Calculations on the sodium thallium ruthenium fluoride NaTlRuF6 in P312 with r2SCAN yield a VBM offset between the two spin channels of 0.68 eV and an energy of the other spin channel's band edge above the conduction band minimum of 1.66 eV.
Calculations on the potassium iron oxide K9Fe2O7 in P2_13 with r2SCAN+U yield a VBM offset between the two spin channels of 0.26 eV and an energy of the other spin channel's band edge above the conduction band minimum of 0.37 eV.
Calculations on CeNbO4 (cerium niobate) in C2/c with r2SCAN+U yield a VBM offset between the two spin channels of 2.91 eV and an energy of the other spin channel's band edge above the conduction band minimum of 0.07 eV.
Calculations on the magnesium rhodium ruthenium oxide MgRh2RuO6 in R3 with r2SCAN yield a VBM offset between the two spin channels of 0.28 eV and an energy of the other spin channel's band edge above the conduction band minimum of 0.97 eV.
With r2SCAN+U+rVV10, we obtain for the cesium scandium vanadium iodide CsScVI6 in P312 a VBM offset between the two spin channels of 0.69 eV and an energy of the other spin channel's band edge above the conduction band minimum of 0.05 eV.
With r2SCAN+U, we obtain for CeSc3(BO3)4 in R32 a VBM offset between the two spin channels of 1.84 eV and an energy of the other spin channel's band edge above the conduction band minimum of 0.82 eV.
Calculations on the thallium zinc plutonium chloride TlZn2PuCl8 in R-3 with r2SCAN+U yield a VBM offset between the two spin channels of 0.68 eV and an energy of the other spin channel's band edge above the conduction band minimum of 1.67 eV.
With r2SCAN+U, we obtain for the strontium plutonium oxide Sr5Pu3O12 in Amm2 a VBM offset between the two spin channels of 1.74 eV and an energy of the other spin channel's band edge above the conduction band minimum of 0.75 eV.
With r2SCAN+U, we obtain for KCrP4O12 in C2/m a VBM offset between the two spin channels of 0.58 eV and an energy of the other spin channel's band edge above the conduction band minimum of 0.96 eV.
Calculations on the sodium barium cerium fluoride NaBa2CeF8 in I-4m2 with r2SCAN+U yield a VBM offset between the two spin channels of 4.32 eV and an energy of the other spin channel's band edge above the conduction band minimum of 0.81 eV.
With r2SCAN+U, we obtain for InSc3Cu3Ba3O12 in I222 a VBM offset between the two spin channels of 0.69 eV and an energy of the other spin channel's band edge above the conduction band minimum of 1.58 eV.
With r2SCAN+rVV10, we obtain for UP2S6 in P42/m a VBM offset between the two spin channels of 0.92 eV and an energy of the other spin channel's band edge above the conduction band minimum of 0.92 eV.